Calculated properties

r2SCAN predicts that Sr<sub>3</sub>Pt<sub>4</sub>Si<sub>2</sub> (space group C2/m) has a volume-specific absorption cross-section σ<sub>abs</sub>/V of a small sphere in H₂O (400–700 nm) of 20 μm²/μm³ and a volume-specific absorption cross-section σ<sub>abs</sub>/V of a small sphere in H₂O (700–1350 nm) of 6.1 μm²/μm³.

r2SCAN gives Sr<sub>2</sub>Pd<sub>6</sub>InSb (space group C2/m) a volume-specific absorption cross-section σ<sub>abs</sub>/V of a small sphere in H₂O (400–700 nm) of 20 μm²/μm³ and a volume-specific absorption cross-section σ<sub>abs</sub>/V of a small sphere in H₂O (700–1350 nm) of 6.7 μm²/μm³.

r2SCAN predicts that Nb<sub>2</sub>GaN (space group P6<sub>3</sub>/mmc) has a volume-specific absorption cross-section σ<sub>abs</sub>/V of a small sphere in H₂O (400–700 nm) of 9.2 μm²/μm³ and a volume-specific absorption cross-section σ<sub>abs</sub>/V of a small sphere in H₂O (700–1350 nm) of 3.5 μm²/μm³.

r2SCAN predicts that Sr<sub>3</sub>Au<sub>4</sub>In<sub>4</sub> (space group Immm) has a volume-specific absorption cross-section σ<sub>abs</sub>/V of a small sphere in H₂O (400–700 nm) of 20 μm²/μm³ and a volume-specific absorption cross-section σ<sub>abs</sub>/V of a small sphere in H₂O (700–1350 nm) of 6.3 μm²/μm³.

r2SCAN predicts that La<sub>2</sub>CoPtN (space group P4/mmm) has a volume-specific absorption cross-section σ<sub>abs</sub>/V of a small sphere in H₂O (400–700 nm) of 20 μm²/μm³ and a volume-specific absorption cross-section σ<sub>abs</sub>/V of a small sphere in H₂O (700–1350 nm) of 6.5 μm²/μm³.

r2SCAN predicts that VMoB<sub>3</sub> (space group Cmcm) has a volume-specific absorption cross-section σ<sub>abs</sub>/V of a small sphere in H₂O (400–700 nm) of 14 μm²/μm³ and a volume-specific absorption cross-section σ<sub>abs</sub>/V of a small sphere in H₂O (700–1350 nm) of 3.8 μm²/μm³.

r2SCAN predicts that TaPtGe (space group Pnma) has a volume-specific absorption cross-section σ<sub>abs</sub>/V of a small sphere in H₂O (400–700 nm) of 12 μm²/μm³ and a volume-specific absorption cross-section σ<sub>abs</sub>/V of a small sphere in H₂O (700–1350 nm) of 4.9 μm²/μm³.

r2SCAN predicts that MgGa<sub>6</sub>Sn (space group Amm2) has a volume-specific absorption cross-section σ<sub>abs</sub>/V of a small sphere in H₂O (400–700 nm) of 3.4 μm²/μm³ and a volume-specific absorption cross-section σ<sub>abs</sub>/V of a small sphere in H₂O (700–1350 nm) of 0.96 μm²/μm³.

r2SCAN predicts that YbTaH<sub>7</sub> (space group P2<sub>1</sub>/m) has a volume-specific absorption cross-section σ<sub>abs</sub>/V of a small sphere in H₂O (400–700 nm) of 5.2 μm²/μm³ and a volume-specific absorption cross-section σ<sub>abs</sub>/V of a small sphere in H₂O (700–1350 nm) of 6.0 μm²/μm³.

r2SCAN gives SrMgIrZn (space group R3m) a volume-specific absorption cross-section σ<sub>abs</sub>/V of a small sphere in H₂O (400–700 nm) of 17 μm²/μm³ and a volume-specific absorption cross-section σ<sub>abs</sub>/V of a small sphere in H₂O (700–1350 nm) of 8.5 μm²/μm³.

r2SCAN gives ScFeNi2C (space group #123) a volume-specific absorption cross-section σ<sub>abs</sub>/V of a small sphere in H₂O (400–700 nm) of 16 μm²/μm³ and a volume-specific absorption cross-section σ<sub>abs</sub>/V of a small sphere in H₂O (700–1350 nm) of 6.0 μm²/μm³.

r2SCAN gives AgGa<sub>2</sub>Al<sub>6</sub> (space group C2/c) a volume-specific absorption cross-section σ<sub>abs</sub>/V of a small sphere in H₂O (400–700 nm) of 4.5 μm²/μm³ and a volume-specific absorption cross-section σ<sub>abs</sub>/V of a small sphere in H₂O (700–1350 nm) of 1.3 μm²/μm³.

r2SCAN predicts that Ca<sub>2</sub>NiRhSi<sub>2</sub> (space group P-4m2) has a volume-specific absorption cross-section σ<sub>abs</sub>/V of a small sphere in H₂O (400–700 nm) of 23 μm²/μm³ and a volume-specific absorption cross-section σ<sub>abs</sub>/V of a small sphere in H₂O (700–1350 nm) of 8.2 μm²/μm³.

r2SCAN predicts that HfPt<sub>2</sub>Ga<sub>2</sub> (space group Pmmn) has a volume-specific absorption cross-section σ<sub>abs</sub>/V of a small sphere in H₂O (400–700 nm) of 15 μm²/μm³ and a volume-specific absorption cross-section σ<sub>abs</sub>/V of a small sphere in H₂O (700–1350 nm) of 5.3 μm²/μm³.

r2SCAN gives Sc<sub>2</sub>AuSi<sub>3</sub> (space group Fmmm) a volume-specific absorption cross-section σ<sub>abs</sub>/V of a small sphere in H₂O (400–700 nm) of 13 μm²/μm³ and a volume-specific absorption cross-section σ<sub>abs</sub>/V of a small sphere in H₂O (700–1350 nm) of 5.1 μm²/μm³.